First-principles data

| compound | space group | functional | result |
|---|---|---|---|
| Mn₂Sc₂SiO₁₂ | P1̄, #2 | r2SCAN+rVV10 | unit-cell volume 543.3 Å³; number of formula units Z 2 |
| ScCu₂InO₄ | P3̄m1, #164 | PBE | volume of the unit cell (8 atoms) 109.4 Å³ |
| Mo₂VC | P6₃/mmc, #194 | PET-OMat-S (machine-learned potential) | cell volume 105.5 Å³; number of formula units Z 2; volume per atom 13.19 Å³ |
| MnAlSi | I4mm, #107 | PBEsol | unit-cell volume (6 atoms) 71.42 Å³ |
| TaWCoAl₆ | P2, #3 | PET-OMat-S (machine-learned potential) | cell volume V 136.5 Å³; number of atoms in the cell 9 |
| KC8 | Fddd | r2SCAN | unit cell volume (Z = 8) 902.2 Å³; volume per atom 12.53 Å³ |
| NaLiCdSiTe₄ | I4̄, #82 | HSE06+D3 | cell volume (16 atoms) 480.6 Å³ |
| PdAu₂AgIn₂ | R3m, #160 | PET-OMat-S (machine-learned potential) | unit cell volume (hexagonal axes, 18 atoms) 397.7 Å³ |
| SrSbO₃ | R3̄, #148 | HSE06 | cell volume (hexagonal axes) 428.8 Å³; number of atoms in the cell 30; volume per atom 14.29 Å³ |
| Ni₃Be | P4/mmm, #123 | r2SCAN | volume of the conventional unit cell 38.44 Å³; number of atoms in the cell 4 |
| AlRhZrO5 | P21/c | r2SCAN | unit cell volume (Z = 8) 666.2 Å³ |
| VPb₂Br₆ | C2/m, #12 | r2SCAN+rVV10 | cell volume V (Z = 2) 527.9 Å³; volume per atom 29.33 Å³ |
| MgZn2S3 | Cmc21 | PBEsol | unit-cell volume 487.4 Å³; number of formula units Z 4 |
| Ta₃Nb₃C₄ | P3m1, #156 | PET-OMAD-S (machine-learned potential) | conventional cell volume 131.1 Å³; number of formula units Z 1; volume per atom 13.11 Å³ |
| HgS | P63mc | PET-OMAD-S (machine-learned potential) | cell volume (Z = 4) 202.6 Å³ |
| RbLaTiO₄ | I4mm, #107 | BLYP | volume of the conventional unit cell 247.3 Å³; number of atoms in the cell 14; volume per atom 17.67 Å³ |
| U(BO₃)₂ | P3̄m1, #164 | r2SCAN+rVV10 | cell volume V (9 atoms) 124.2 Å³ |
| Nb₄W₃ | R3̄m, #166 | MACE-MPA-0 (machine-learned potential) | cell volume V (hexagonal axes, 21 atoms) 361.5 Å³ |
| InTe | I4/mcm | r2SCAN | volume of the unit cell (16 atoms) 532.4 Å³ |
| Mg₃Rh₂Zn₄ | C2/m, #12 | r2SCAN | volume of the conventional unit cell (Z = 2) 267.5 Å³ |
| RuTeS | Pbca, #61 | r2SCAN | conventional cell volume 452.4 Å³; number of atoms in the cell 24 |
| KZrF₅ | Immm, #71 | PBEsol | unit-cell volume (14 atoms) 282.1 Å³ |
| CsCl-type LiAu | Pm-3m | vdW-DF-cx | conventional cell volume 29.30 Å³; number of atoms in the cell 2 |
| NbO | P4/nmm, #129 | LAK | unit cell volume (4 atoms) 49.33 Å³; volume per atom 12.33 Å³ |